Computed values

ZnTiGeO5 [C2/c] was studied in rigid-ion Morse (force field), where its cell volume V equals 380.8 Å³, its number of formula units Z equals 4 and its volume per atom equals 11.90 Å³.
Within r2SCAN+U, Ni3UO6 [R3] is found to have a cell volume V (hexagonal axes, 30 atoms) of 334.2 Å³.
AgGaCl3Br [P1] was studied in HSE, where its cell volume V (6 atoms) equals 201.7 Å³ and its volume per atom equals 33.62 Å³.
Within MACE-MPA-0 (machine-learned potential), In5N4As [R3m] is found to have a cell volume V (hexagonal axes) of 550.2 Å³, a number of atoms in the cell of 30 and a volume per atom of 18.34 Å³.
Within PET-OMAD-S (machine-learned potential), In2Ga5N4As3 [Cm] is found to have a cell volume V (28 atoms) of 465.0 Å³.
Within r2SCAN+rVV10, V4Re2Si4O25 [P-1] is found to have a cell volume V (35 atoms) of 519.0 Å³.
Within r2SCAN+SOC, ScPt6Zn [P4/mmm] is found to have a cell volume V (Z = 1) of 121.7 Å³.
Ag2AlBTe4 [I-4] was studied in PET-OMAD-S (machine-learned potential), where its cell volume V (16 atoms) equals 429.2 Å³ and its volume per atom equals 26.82 Å³.
Within r2SCAN+rVV10, Ba2SrGeO [P4/mmm] is found to have a cell volume V of 144.4 Å³ and a number of formula units Z of 1.
K3Fe2Se4 [Pnma] was studied in r2SCAN+rVV10, where its cell volume V (36 atoms) equals 986.8 Å³.
CdSnS3 [Pnma] was studied in r²SCAN, where its cell volume V equals 432.5 Å³ and its number of formula units Z equals 4.
V2Mo3 [R-3m] was studied in r2SCAN+D3(BJ)-ATM, where its cell volume V (hexagonal axes) equals 217.6 Å³ and its number of formula units Z equals 3.
BiMnO3 [R3c] was studied in r²SCAN, where its cell volume V (hexagonal axes) equals 368.4 Å³, its number of atoms in the cell equals 30 and its volume per atom equals 12.28 Å³.
cubic SiB6 was studied in GGA-PBEsol, where its cell volume V equals 69.58 Å³ and its number of atoms in the cell equals 7.
Within PBE+D3(BJ), Na3N [P6/mmm] is found to have a cell volume V (4 atoms) of 78.50 Å³ and a volume per atom of 19.62 Å³.
Within HSE, MgHgS2 [Pna21] is found to have a cell volume V of 387.9 Å³ and a number of formula units Z of 4.
Within GGA-PBEsol, Sn3Ge3N8 [Pm] is found to have a cell volume V (14 atoms) of 198.8 Å³.
Within PET-OMat-S (machine-learned potential), α-LiBi is found to have a cell volume V of 48.46 Å³ and a number of formula units Z of 1.
C15 HfV2 was studied in PET-OMAD-S (machine-learned potential), where its cell volume V equals 376.1 Å³ and its number of formula units Z equals 8.
NaMgH3 [Fd-3m] was studied in r²SCAN, where its cell volume V equals 972.0 Å³ and its number of atoms in the cell equals 80.
Within GGA-PBEsol, YGa2AlO6 [Cm] is found to have a cell volume V (Z = 2) of 230.5 Å³.
HoAlO3 [Pnma] was studied in r²SCAN, where its cell volume V (Z = 4) equals 201.2 Å³ and its volume per atom equals 10.06 Å³.
Ta2Mo [Fmmm] was studied in SOGGA, where its cell volume V (12 atoms) equals 200.7 Å³.
LaScGeN2O2 [P3m1] was studied in GGA-PBEsol, where its cell volume V (Z = 1) equals 108.1 Å³ and its volume per atom equals 15.45 Å³.